According to r2SCAN, ordered Sn0.5Ge0.5Se (R3m, no. 160) has a volume of 25.9 Å³ per atom.